Calculated properties

1. HgZn2Sn (F-43m): RPBE cell volume V (16 atoms) 344.4 Å³
2. indium(III) sulfide (Cc): PBE cell volume V (Z = 4) 561.3 Å³
3. Be2SeS (Imma): LDA cell volume V (16 atoms) 261.7 Å³
4. MgIn12Bi3 (P4/mmm): r2SCAN cell volume V (Z = 1) 439.2 Å³
5. rock-salt zirconium mononitride (Fm$\bar{3}$m): PBEsol cell volume V 94.44 Å³, number of atoms in the cell 8
6. GaV$_{3}$C$_{2}$ (P6$_{3}$/mmc): SOGGA11 cell volume V (Z = 2) 137.2 Å³
7. GaY$_{3}$Mg$_{2}$ (P$\bar{3}$m1): SevenNet-l3i5 (machine-learned potential) cell volume V (6 atoms) 152.9 Å³
8. Cs2ZrCl6 (Fm-3m): LAK cell volume V (36 atoms) 1124 Å³